We ran r²SCAN+rVV10 on Cs3NpO2Cl4 in C2/c and found that its formation energy relative to the convex hull is 11 meV per atom, its cohesive energy is 4.42 eV atom⁻¹, its crystallographic density Dx is 4.29 g/cm3 and its E_form (SOC) is -2.607 eV atom⁻¹. Experiment gives Cs3NpO2Cl4 (phase not stated) a formation enthalpy of -2449.1 kJ/mol, or -2.5383 eV/atom (298.15 K). When molybdenum difluoride dioxide (MoO2F2) in Pmc21 is calculated with r²SCAN+rVV10, the formation energy relative to the convex hull is 61 meV per atom, the cohesive energy is 5.08 eV atom⁻¹ and the crystallographic density Dx is 2.81 g/cm3. In the lab, MoO2F2 (phase not stated) shows a density of 3.494 g/cm³ (298 K). When KPuTeS in R3m is calculated with r²SCAN+rVV10, the formation energy relative to the convex hull is 30 meV per atom, the cohesive energy is 4.24 eV atom⁻¹, the crystallographic density Dx is 5.87 g/cm3 and the E_form (SOC) is -1.662 eV atom⁻¹. When CaTaF7 in P21/m is calculated with r²SCAN, the formation energy relative to the convex hull is 14 meV per atom, the cohesive energy is 5.58 eV atom⁻¹, the crystallographic density Dx is 5.41 g/cm3 and the E_form (SOC) is -3.776 eV atom⁻¹. When Li3GdP2 in P-3m1 is calculated with r²SCAN, the formation energy relative to the convex hull is 0.0 meV per atom, the cohesive energy is 3.72 eV atom⁻¹ and the crystallographic density Dx is 4.05 g/cm3. We ran r²SCAN on CoInTiSe3 in P21/m and found that its formation energy relative to the convex hull is 94 meV per atom, its cohesive energy is 4.02 eV atom⁻¹ and its crystallographic density Dx is 5.54 g/cm3. We ran r²SCAN on LaNb2O6Cl in Pnma and found that its formation energy relative to the convex hull is 5 meV per atom, its cohesive energy is 6.60 eV atom⁻¹ and its crystallographic density Dx is 5.03 g/cm3. When C16H18CdN12O2S2 in P-1 is calculated with r²SCAN+rVV10, the formation energy relative to the convex hull is 199 meV per atom, the cohesive energy is 4.75 eV atom⁻¹ and the crystallographic density Dx is 1.84 g/cm3. We ran r²SCAN on Ba6Pd2O in C2/c and found that its formation energy relative to the convex hull is 49 meV per atom, its cohesive energy is 3.46 eV atom⁻¹ and its crystallographic density Dx is 4.32 g/cm3. When Cu2AuPSe4 in I-42m is calculated with r²SCAN, the formation energy relative to the convex hull is 58 meV per atom, the cohesive energy is 3.21 eV atom⁻¹, the crystallographic density Dx is 6.45 g/cm3 and the E_form (SOC) is -0.118 eV atom⁻¹. When rhodium(III) iodide (RhI3) in R-3 is calculated with r²SCAN+rVV10, the formation energy relative to the convex hull is 0.0 meV per atom, the cohesive energy is 2.90 eV atom⁻¹, the crystallographic density Dx is 6.18 g/cm3 and the E_form (SOC) is -0.341 eV atom⁻¹. In experiments on RhI3 (C2/m), the formation enthalpy is -40 kcal/mol (298 K). In experiments on RhI3 (phase not stated), the density is 6.4 g/cm³ (monoclinic). We ran r²SCAN on CaPuN2 in R-3m and found that its formation energy relative to the convex hull is 0.0 meV per atom, its cohesive energy is 5.17 eV atom⁻¹, its crystallographic density Dx is 8.57 g/cm3 and its E_form (SOC) is -1.489 eV atom⁻¹.